DFT results

crystal; space group; system; theory; remark; result
Fe13Si2; P-1; -; r2SCAN meta-GGA; -; "mean Bader charge (Fe) 0.05 e; mean Bader charge (Si) -0.31 e"
GaAs0.5Sb0.5/CdS0.875Se0.125 on InP(110); -; -; HSE06 with spin–orbit coupling; -; "hole barrier from the first layer into the second 1.695 eV; calculated first layer's gap 0.726 eV; calculated second layer's gap 1.971 eV"
OTi12Zr6; #166; -; r2SCAN meta-GGA; -; "electrons per atom (filled shells, Zr 4d) 3.3; band centre from the Fermi level (filled shells, Zr 4d) -1.60 eV; electrons per atom (filled shells, Ti 3d) 2.8; band centre from the Fermi level (filled shells, Ti 3d) -1.33 eV; electrons per atom (filled shells, O 2p) 4.9; band centre from the Fermi level (filled shells, O 2p) -7.54 eV"
Y2Zn2Zr3; #160; -; PET-MAD-S 1.6 (machine-learned potential); -; volume 23 Å³ per atom
SrSc2Pt2; I4/mmm; -; r2SCAN meta-GGA; -; "nearest neighbours (Sc–Pt) 2.72 Å; nearest neighbours (Sr–Pt) 3.45 Å"
Li2MnHfO4; I-4m2; -; r2SCAN+U; -; "nearest neighbours (Hf–O) 2.07 Å; nearest neighbours (Li–O) 2.10 Å; nearest neighbours (Mn–O) 2.12 Å"
BaOSb2Sc2; #123; -; r2SCAN+rVV10; -; "plasma frequency 1.92 eV; rms Fermi velocity 4.87 ×10⁵ m/s; resistivity times mean free path 68.4 ×10⁻¹⁶ Ω m²; lowest plasma frequency 1.47 eV; highest plasma frequency 2.59 eV; resistivity times mean free path along best axis 46.5 ×10⁻¹⁶ Ω m²"
GaO6SbZr; #102; -; r2SCAN meta-GGA; signs depend on the cell's orientation; "ions' part of the Pockels coefficient (r33) -0.67 pm/V; ions' part of the Pockels coefficient (r13) 0.03 pm/V; ions' part of the Pockels coefficient (r51) -0.06 pm/V"
CrGeTi; #139; -; r2SCAN meta-GGA; -; "mean Bader basin volume (Ti) 11.3 Å³; mean Bader basin volume (Cr) 12.7 Å³; mean Bader basin volume (Ge) 21.7 Å³"
AlCuS4Sn; #91; -; r2SCAN+rVV10; -; calculated band gap 1.1 eV
CsH2InO8P2; #14; -; r2SCAN meta-GGA; -; volume 13 Å³ per atom
AsLa2Se; #123; -; DFT-LDA; -; density of states within about 0.4 eV of the Fermi level 0.435 states/eV per atom
MgCoGe; P4/nmm; +1.5% biaxial strain in the (001) plane, other dimensions held; GGA-PBEsol; -; lowest optical phonon at the zone centre (negative if imaginary) 138.6 cm⁻¹
CrFeRuSi; #216; -; r2SCAN meta-GGA; -; "energy above hull 99 meV/atom; cohesive energy 5.04 eV/atom; density 8.33 g/cm³"
tetragonal SrSnO3; I4/mcm; interstitial Sr, in the growth that favours it most; r2SCAN with HSE06 band edges; further charges may be stable; "formation energy with Fermi level at valence band top (charge +2) 0.78 eV; formation energy with Fermi level at valence band top (charge +1) 4.21 eV; formation energy with Fermi level at valence band top (charge 0) 7.67 eV"
Ca4O9Ta2; #14; at T = 600 K; r2SCAN meta-GGA; -; "frequency below which heat is carried (50%) 53 cm-1; frequency below which heat is carried (90%) 243 cm-1"
K2MnTe4Zn2; #12; -; HSE06 hybrid DFT; -; calculated band gap 1.6 eV
Ag2Al3; P-1; -; r2SCAN meta-GGA; -; "electrons per atom (filled shells, Ag 4d) 9.7; band centre from the Fermi level (filled shells, Ag 4d) -5.86 eV; electrons per atom (filled shells, Al 3p) 2.3; band centre from the Fermi level (filled shells, Al 3p) -4.31 eV"
Li2PuS4Y; #10; -; r2SCAN meta-GGA; -; mean electron effective mass 13.00 electron masses
Na2OS2Ti; #14; -; r2SCAN meta-GGA; -; bulk modulus 32 GPa
Br4HgSnTl2; #12; -; r2SCAN+rVV10; -; "nearest neighbours (Sn–Br) 2.94 Å; nearest neighbours (Tl–Br) 3.19 Å; nearest neighbours (Tl–Hg) 3.35 Å"
Al3AsGaN3; #8; P = 6 GPa; DFT-LDA; -; density of states within about 0.2 eV of the Fermi level 0.087 states/eV per atom
LaNi5Si3; #63; -; r2SCAN meta-GGA; -; "permittivity at 633 nm (ε1) -2.2; permittivity at 633 nm (ε2) 18"
Ca3Cu6Zn2; #229; -; r2SCAN meta-GGA; -; "mean Bader charge (Ca) 1.29 e; mean Bader charge (Cu) -0.47 e; mean Bader charge (Zn) -0.39 e"